{"formula": "N2S3O2", "sg": "C2/c", "xc": "r²SCAN+rVV10", "cell volume V [Å³]": 464.2, "number of formula units Z": 4}
{"formula": "Sr4In2Au6Sn3Ge5", "sg": "Fmm2", "xc": "HISS", "volume of the conventional unit cell (80 atoms) [Å³]": 1858, "volume per atom [Å³]": 23.22}
{"formula": "K3GeSe3", "sg": "C2/m", "xc": "PET-MAD-S 1.6 (machine-learned potential)", "unit cell volume [Å³]": 889.0, "number of atoms in the cell": 28}
{"formula": "CoAl7", "sg": "P2/m", "xc": "DFT-r2SCAN", "unit-cell volume [Å³]": 117.7, "number of formula units Z": 1}
{"formula": "cubic GeTe", "sg": "Fm-3m", "xc": "DFT-PBEsol", "cell volume V [Å³]": 205.8, "number of atoms in the cell": 8}
{"formula": "RuNiIrAl2", "sg": "I4mm", "xc": "MACE-MPA-0 (machine-learned potential)", "remark": "doubtful: it relaxed to a cell whose proportions differ from the given one's by over 8%", "cell volume (10 atoms) [Å³]": 133.8, "volume per atom [Å³]": 13.38}
{"formula": "KLiTe", "sg": "P-6m2", "xc": "SevenNet-0 (machine-learned potential)", "unit-cell volume [Å³]": 94.62, "number of formula units Z": 1}
{"formula": "PtHgPb", "sg": "Imma", "xc": "DFT-PBE", "remark": "doubtful: it relaxed to a cell whose proportions differ from the given one's by over 8%", "cell volume (Z = 4) [Å³]": 269.4}
{"formula": "Nb3SnH2", "sg": "P42/mmc", "xc": "DFT-r2SCAN", "unit-cell volume [Å³]": 159.6, "number of atoms in the cell": 12}
{"formula": "SrCaAu2P2", "sg": "P-3m1", "xc": "DFT-r2SCAN", "unit cell volume (6 atoms) [Å³]": 131.8}
{"formula": "Zr4Co3Zn", "sg": "Pmm2", "xc": "DFT-r2SCAN", "unit-cell volume [Å³]": 136.1, "number of formula units Z": 1, "volume per atom [Å³]": 17.01}
{"formula": "Ta3Mo5", "sg": "Im-3m", "xc": "DFT-r2SCAN", "unit-cell volume (Z = 2) [Å³]": 261.6}
{"formula": "In6NPAs4", "sg": "Pm", "xc": "DFT (LDA)", "unit-cell volume [Å³]": 296.2, "number of formula units Z": 1}
{"formula": "HfCu2Zn", "sg": "Fm-3m", "xc": "DFT-PBEsol", "unit cell volume (Z = 4) [Å³]": 225.5}
{"formula": "FePd2PtNi4", "sg": "Pm", "xc": "EAM (force field)", "unit cell volume [Å³]": 297.5, "number of atoms in the cell": 24, "volume per atom [Å³]": 12.40}
{"formula": "CsInAl2Cl8", "sg": "R-3", "xc": "r²SCAN+rVV10", "unit-cell volume (hexagonal axes, 36 atoms) [Å³]": 1081, "volume per atom [Å³]": 30.02}